Simulation summary

- Nb₆GePt (Pm3̄): LAK E_form -0.38 eV atom⁻¹
- CdSn₄S₄Te (I4/m): DFT-PBEsol E_form -0.40 eV atom⁻¹
- Ga₃ZrY (Cmcm): DFT-r2SCAN E_form -0.73 eV atom⁻¹
- Nb₂Mg₂O₇ (P2₁/c): DFT-r2SCAN E_form -2.92 eV atom⁻¹
- CdO (F-43m): DFT-HSE06 E_form -1.00 eV atom⁻¹ [experimental value: CdO (monteponite, Fm-3m): formation enthalpy = -258.2 kJ/mol]
- RuCu (P4mm): BLYP E_form 0.21 eV atom⁻¹
- Zn₂Ag₂Sr (I4/mmm): r2SCAN+rVV10 (remark: doubtful: it includes the strain energy of another functional's geometry) E_form -0.19 eV atom⁻¹
- Cr₂NaRb₃Br₉ (P3̄m1): r2SCAN+U+rVV10 E_form -1.49 eV atom⁻¹